| formula | space group | method | result |
|---|---|---|---|
| La8CoAu2 | C2/m | r²SCAN | mean Bader charge (La) 0.66 e; mean Bader charge (Co) -1.58 e; mean Bader charge (Au) -1.84 e |
| Sr2ScTaS6 | P21/c | r²SCAN | mean Bader charge (Sr) 1.57 e; mean Bader charge (Sc) 1.87 e; mean Bader charge (Ta) 2.28 e; mean Bader charge (S) -1.21 e |
| Cu2AuAl | P4/mmm | r²SCAN | mean Bader charge (Cu) -0.11 e; mean Bader charge (Au) -1.43 e; mean Bader charge (Al) 1.66 e |
| ScTa2(P2O7)3 | P21/c | r²SCAN | mean Bader charge (Sc) 2.25 e; mean Bader charge (Ta) 2.99 e; mean Bader charge (P) 3.92 e; mean Bader charge (O) -1.51 e |
| Hf3Ge | I-4 | r²SCAN | mean Bader charge (Hf) 0.68 e; mean Bader charge (Ge) -2.05 e |
| α-Sr2Cu(BO3)2 | - | r²SCAN | mean Bader charge (Sr) 1.65 e; mean Bader charge (Cu) 1.15 e; mean Bader charge (B) 2.40 e; mean Bader charge (O) -1.54 e |
| MgCu2Zn6 | Immm | r²SCAN | mean Bader charge (Mg) 1.56 e; mean Bader charge (Cu) -0.10 e; mean Bader charge (Zn) -0.23 e |
| ordered Cs0.5K0.5BBr4 | P-3 | r2SCAN+rVV10 | mean Bader charge (Cs) 0.87 e; mean Bader charge (K) 0.86 e; mean Bader charge (B) 1.52 e; mean Bader charge (Br) -0.60 e |